r2SCAN gives Mn₈NbZr₃ (Cm) a shear modulus μ of 80.0 GPa, an E of 181 GPa, a Poisson's ratio (μ) of 0.13, a volumetric mass density of 6.92 g/cc, a bulk modulus B of 81.6 GPa and an elastic anisotropy (universal index) of 0.07. r2SCAN predicts that CoY₄Ge₈ (Pmm2) has an EFG Vzz (Co) of 1.52 ×10²¹ V/m², an asymmetry parameter η of the Co EFG tensor of 0.17, an absolute value of the nuclear quadrupole coupling constant of cobalt of 15.4 MHz and a frequency of the uppermost Co NQR line of 3.30 MHz. r2SCAN gives ZnIrMgSc (F4̄3m) a computed Eg (with SOC) of 0.00 eV. r2SCAN gives Cu₂SrP₂ (I4/mmm) an E_form of -0.64 eV per atom. r2SCAN with HSE06 band edges predicts that lithium replacing beryllium (LiBe) in BeCN₂ (I4̄2d) (remark: further charges may be stable) has a number of unpaired spins in charge state 0 of 1 and a number of unpaired spins in charge state -1 of 0.00. r2SCAN predicts that BaCd2Ge2 (I4/mmm) has a reflection dip wavelength λ_dip of 600 nm and a dip reflectance of 49 %. r2SCAN+rVV10 gives rhombohedral oxyfluoride-type YOF (0001) with a W (110) overlayer (remark: this method failed a lab check: a work of adhesion's change between two substrates) an ideal work of separation (W_sep) of 0.610 J/m², a Wad (capped at 2γ_metal) of 0.613 J/m² and an angle of contact of 148 degrees. HSE06 gives Sc₂CSe (R3m) a computed smallest valence-to-conduction band gap at the same k-point of 1.515 eV. PBEsol predicts that ZnCdHg₂Te₄ (I4̄) (remark: without LO-TO splitting) has a highest optical phonon frequency at Γ of 174 1/cm. r2SCAN gives Rh₃Fe₂Nb (P4/mmm) (remark: the magnetic order is undecided) a maximum local moment m_max of 3.11 μ_B, a magnetization of 0.00 T, an absolute value of the spin polarization at EF of 0.00 % and an energy advantage of parallel spin alignment over the best alternative arrangement of -1 meV per magnetic atom. PBEsol+D3(BJ) gives CsKSeF6 (P312) an atomic volume of 21.3 Å^3/atom. HSE06 gives a CuInTe₂ (110)/ZnSnSb₂ (110) junction (remark: not checked against measurements) a VBO (film − the substrate) of -0.36 eV and a CBO (film − the substrate) of 0.11 eV. HSEsol gives Hg₃Mg₈PbSe₁₂ (P1) an atomic volume of 27.4 Å^3/atom. r2SCAN predicts that BiLa₃O₇ (Cmcm) has a vibrational Helmholtz free energy at 50 K of 51 meV atom⁻¹, a vibrational Helmholtz free energy at 100 K of 48 meV atom⁻¹, a vibrational Helmholtz free energy at 200 K of 35 meV atom⁻¹, a vibrational Helmholtz free energy at 298 K of 13 meV atom⁻¹, a vibrational Helmholtz free energy at 600 K of -94 meV atom⁻¹ and a vibrational Helmholtz free energy at 1000 K of -293 meV atom⁻¹. r2SCAN predicts that Sc3Ni4Zn4 (Immm) has a Sc 3d contribution to N(EF) in states per eV per Sc atom of 0.76, a Ni 3d contribution to N(EF) in states per eV per Ni atom of 0.34 and a Zn 3d contribution to N(EF) in states per eV per Zn atom of 0.009. PBEsol predicts that MoSi2-type PdTi₂ (I4/mmm) (-1.5% isotropic strain within the (110) plane) (remark: without LO-TO splitting) has a highest optical phonon frequency at Γ of 326 1/cm. PBEsol+DMFT gives RhRbCs₂F₆ (R3̄) (+1.5% shear deformation between [112̄0] and [0001]) a largest long-lived d-shell local moment in the paramagnetic state of 0.000 μ_B and a maximum short-time (τ = 0) d-shell moment of 0.795 μ_B. HSE06+SOC gives In₂Te₂S (I4₁md) a relaxation-time-normalized electrical conductivity of the undoped crystal parallel to the a axis at 900 K of 0.00012 ×10¹⁸ per Ω m s and an intrinsic σ/τ along c at 900 K of 4.2e-05 ×10¹⁸ per Ω m s. r2SCAN+U predicts that BaFe₂P₄O₁₄ (C2/c) has a Curie–Weiss θ of -42 K. r2SCAN predicts that Na2Mn2TiS6 (C2/m) has an EFG Vzz (Na) of -0.57 ×10²¹ V/m², an asymmetry parameter η of the Na EFG tensor of 0.57, an absolute value of the nuclear quadrupole coupling constant of sodium of 1.44 MHz, a frequency of the uppermost Na NQR line of 0.758 MHz, an EFG Vzz (Mn) of 0.63 ×10²¹ V/m² and an asymmetry parameter η of the Mn EFG tensor of 0.62. PBEsol gives BiCrTe₂ (R3̄m) (external pressure of 1.5 GPa) an a of 3.684 Å, a lattice parameter c of 27.78 Å, a volumetric mass density of 7.876 g/cc, a ⟨dNN⟩ of 2.744 Å, a shortest Bi–neighbor distance in the first coordination shell of 3.080 Å and a longest Bi bond length in the first coordination shell of 3.080 Å. r2SCAN+rVV10 predicts that Tl₂U₃Po₆ (C2/m) has an absolute value of the spin moment μS at the U site (SOC included) of 2.50 μ_B. LDA gives diiron silicide (P3̄m1) (uniaxial strain ε = -1.6% along [0001]) an E(ε) − E(0) of 3.530 meV atom⁻¹ and a σ_uniaxial (tensile > 0) of -7.312 GPa. r2SCAN+U predicts that Sn₂MnSbO₈ (Cmmm) has a mean local plus induced spin moment per Mn atom of 4 μ_B.